Simulation summary

Within PET-OMAD-S (machine-learned potential), GaAlAs2 (C222) is found to have a unit-cell volume of 548.2 Å³ and a number of formula units Z of 6.

Within MACE-MPA-0 (machine-learned potential), trigonal Sn4CuAuPd2 (P-3m1) is found to have a conventional cell volume of 169.0 Å³, a number of atoms in the cell of 8 and a volume per atom of 21.12 Å³.

Within DFT (LDA), tetragonal Pb2GeSn (P-4m2) is found to have a volume of the conventional unit cell of 134.8 Å³ and a number of atoms in the cell of 4.

chalcopyrite CuBTe2 was studied in DFT (LDA), where its cell volume (16 atoms) equals 326.4 Å³.

Within DFT-r2SCAN, ZrSiS (R-3m) is found to have a conventional cell volume (hexagonal axes, 18 atoms) of 377.1 Å³.

BeZnGe2Sb4 (I-4) was studied in DFT-PBEsol, where its conventional cell volume (Z = 2) equals 423.5 Å³ and its volume per atom equals 26.47 Å³.

Within r2SCAN+rVV10, BaSi2 (R-3m) is found to have a volume of the unit cell (hexagonal axes, Z = 9) of 750.3 Å³.

monoclinic BiRhSb (P21/c) was studied in r2SCAN+rVV10, where its cell volume V equals 279.1 Å³, its number of formula units Z equals 4 and its volume per atom equals 23.26 Å³.

cubic SnCdRhLi (F-43m) was studied in r2SCAN+rVV10, where its volume of the conventional unit cell equals 263.8 Å³ and its number of formula units Z equals 4.

Within DFT-r2SCAN, Bi2MgSe4 (P4122) is found to have a volume of the unit cell of 768.0 Å³ and a number of atoms in the cell of 28.

hexagonal In2PdY6 (P-62m) was studied in DFT-PBEsol, where its volume of the conventional unit cell equals 241.3 Å³ and its number of formula units Z equals 1.

Within MACE-MPA-0 (machine-learned potential), hexagonal SnTa2 (P63/mmc) is found to have a unit cell volume of 114.0 Å³, a number of formula units Z of 2 and a volume per atom of 18.99 Å³.

tetragonal Ga4Ir4Ca (P4/mmm) was studied in DFT-r2SCAN, where its cell volume V equals 147.2 Å³ and its number of formula units Z equals 1.

hexagonal Ti2AlN3 (P63/mmc) was studied in DFT-r2SCAN, where its cell volume V equals 110.8 Å³ and its number of atoms in the cell equals 12.

Within DFT-r2SCAN, orthorhombic MoTiSi4 (F222) is found to have a volume of the conventional unit cell of 327.8 Å³ and a number of formula units Z of 4.

tetragonal MgNiCo2N (P4/mmm) was studied in PET-OMat-S (machine-learned potential), where its volume of the conventional unit cell (5 atoms) equals 54.85 Å³.